SrMg3Br8 (R-3m)
functional: r²SCAN+rVV10
conventional cell volume (hexagonal axes, 36 atoms): 1051 Å³

NbW (Pm-3m)
functional: DFT (PBEsol)
unit cell volume (Z = 1): 32.97 Å³
volume per atom: 16.49 Å³

CsLuCoSe3 (Cmcm)
functional: r²SCAN+rVV10
volume of the conventional unit cell: 678.5 Å³
number of atoms in the cell: 24
volume per atom: 28.27 Å³

MnV4O5 (Cm)
functional: r²SCAN+U
unit cell volume: 219.0 Å³
number of atoms in the cell: 20

Si5CSn4 (R3m)
functional: PET-OMAD-S (machine-learned potential)
unit cell volume (hexagonal axes): 694.2 Å³
number of atoms in the cell: 30

LaCoNi4 (P-6m2)
functional: DFT (r2SCAN)
conventional cell volume (Z = 1): 84.36 Å³

Ga2AsSb (R3m)
functional: DFT (r2SCAN)
volume of the conventional unit cell (hexagonal axes, 24 atoms): 618.8 Å³

AlAsSe (P21/m)
functional: HSE06+D3
cell volume: 161.2 Å³
number of atoms in the cell: 6

HoMn2 (Fd-3m)
functional: DFT (PBEsol)
conventional cell volume (24 atoms): 347.9 Å³

InGa5P3Bi3 (P3m1)
functional: DFT (r2SCAN)
volume of the unit cell: 320.9 Å³
number of atoms in the cell: 12

Nb8SeS3 (I4mm)
functional: HSE06+D3(BJ)
volume of the conventional unit cell: 388.9 Å³
number of atoms in the cell: 24

ZrNbCN (I41md)
functional: DFT (PBEsol)
conventional cell volume (Z = 4): 183.7 Å³